Computed values

According to r2SCAN, PbTi2O5 (Pmmn, No. 59) (remark: or more) has an electron mass in the heaviest direction of 50 mₑ.

According to a calculation of effective masses (r2SCAN on HSE06's structure, without spin-orbit coupling), Ca4SnS5 (I4/mmm) (remark: or more) has an electron mass in the heaviest direction of 50 mₑ and a hole mass in the heaviest direction of 50 mₑ.

According to r2SCAN+rVV10, Cs2NiO2 (I4/mmm, No. 139) (remark: or more) has an electron mass in the heaviest direction of 50 mₑ and a hole mass in the heaviest direction of 50 mₑ.